DFT results

With r2SCAN+U+rVV10, we obtain for Al2Br4I4Ti (space group C2/m) a unit-cell volume of 767.8 Å³ and a number of atoms in the cell of 22.
Calculations on Cu2Y3 (space group P4/mbm) with r2SCAN+rVV10 yield a unit cell volume of 232.0 Å³ and a number of formula units Z of 2.
With r2SCAN+rVV10, we obtain for CrRbSe2 (space group R-3m) a unit cell volume (hexagonal axes, Z = 3) of 292.7 Å³.
With MS-PBEl, we obtain for Na3TaS4 (space group I-42m) a unit-cell volume (Z = 2) of 465.3 Å³.
Calculations on Y2Ni4ZnSi3 (space group P-4m2) with r2SCAN yield a unit cell volume of 149.4 Å³, a number of formula units Z of 1 and a volume per atom of 14.94 Å³.
Calculations on rock salt yttrium arsenide (space group Fm-3m) with r2SCAN+rVV10 yield a unit-cell volume of 195.6 Å³, a number of atoms in the cell of 8 and a volume per atom of 24.45 Å³.
With SOGGA, we obtain for Al3Au2In (space group P-4m2) a volume of the conventional unit cell of 114.6 Å³, a number of atoms in the cell of 6 and a volume per atom of 19.09 Å³.
Calculations on C6Sr (space group R-3m) with r2SCAN+SOC yield a unit cell volume (hexagonal axes) of 239.8 Å³ and a number of atoms in the cell of 21.
Calculations on Cr3Pt5 (space group Cmmm) with r2SCAN+rVV10 yield a volume of the conventional unit cell of 234.3 Å³ and a number of atoms in the cell of 16.
Calculations on CdS2Se3Zn4 (space group Imm2) with LDA yield a cell volume of 431.8 Å³, a number of formula units Z of 2 and a volume per atom of 21.59 Å³.
With r2SCAN+rVV10, we obtain for La6CoBi2 (space group Amm2) a conventional cell volume of 574.6 Å³ and a number of formula units Z of 2.
Calculations on Co3GeRuSi3 (space group R3) with HSE06 (remark: doubtful) yield a volume of the unit cell (hexagonal axes) of 283.6 Å³ and a number of formula units Z of 3.
With HSE06, we obtain for Au2InSb (space group R-3m) a unit-cell volume (hexagonal axes) of 275.7 Å³, a number of atoms in the cell of 12 and a volume per atom of 22.98 Å³.
Calculations on HfS4Sr2 (space group I4/mmm) with PBEsol yield a cell volume V (14 atoms) of 351.4 Å³.
Calculations on Li4CoCuN2 (space group P6/mmm) with r2SCAN+rVV10 yield a volume of the conventional unit cell of 86.16 Å³ and a number of atoms in the cell of 8.
Calculations on Fe3MnSi4 (space group R3) with PET-OMat-S (machine-learned potential) yield a unit cell volume (hexagonal axes) of 266.1 Å³ and a number of formula units Z of 3.
With MACE-MPA-0 (machine-learned potential), we obtain for ZrGeO4 (space group I41/a) a volume of the unit cell of 260.9 Å³ and a number of formula units Z of 4.
With r2SCAN+rVV10, we obtain for Cs2Sn3I8 (space group C2/m) a unit cell volume (Z = 2) of 1282 Å³.
Calculations on GePbSc2 (space group Pm) with HSE06 yield a unit cell volume (Z = 1) of 88.41 Å³.
With MACE-MPA-0+D3(BJ) (machine-learned potential), we obtain for MgO2Zn (space group P4/mmm) a unit cell volume of 38.72 Å³, a number of formula units Z of 1 and a volume per atom of 9.680 Å³.
Calculations on SnO2 (space group C2/m) with rigid-ion Morse (force field) yield a cell volume (24 atoms) of 334.6 Å³ and a volume per atom of 13.94 Å³.
With PET-OMAD-S (machine-learned potential), we obtain for AuSSe2SrY (space group Pm) a unit-cell volume of 293.8 Å³ and a number of atoms in the cell of 12.
Calculations on BInN2 (space group I-42d) with optB86b-vdW yield a unit cell volume (16 atoms) of 155.2 Å³ and a volume per atom of 9.699 Å³.
Calculations on HfSnS4 (space group P3m1) with r2SCAN+rVV10 yield a cell volume V of 136.9 Å³, a number of formula units Z of 1 and a volume per atom of 22.82 Å³.
Calculations on Cd4S2SeTe (space group Pmm2) with rev-vdW-DF2 yield a volume of the conventional unit cell of 197.8 Å³, a number of formula units Z of 1 and a volume per atom of 24.73 Å³.
Calculations on La2YPd2AgIn3 (space group Amm2) with r2SCAN yield a unit cell volume (18 atoms) of 430.4 Å³.
Calculations on LiCoSe2 (space group R-3m) with PBEsol yield a volume of the unit cell (hexagonal axes, Z = 3) of 196.5 Å³ and a volume per atom of 16.37 Å³.
Calculations on AlTa7 (space group Cmmm) with N12 yield a unit-cell volume of 276.9 Å³ and a number of formula units Z of 2.
Calculations on Hf6Co4Cu5Au (space group Amm2) with r2SCAN yield a unit cell volume of 495.6 Å³ and a number of formula units Z of 2.
With r2SCAN+rVV10, we obtain for MoPt2S4SeTe (space group P1) a volume of the conventional unit cell (Z = 1) of 193.2 Å³.
Calculations on BaBi2 (space group I41/amd) with PBEsol yield a unit cell volume (12 atoms) of 421.3 Å³ and a volume per atom of 35.10 Å³.
With PBEsol, we obtain for As4In6NP (space group Pm) a volume of the unit cell (12 atoms) of 302.3 Å³ and a volume per atom of 25.19 Å³.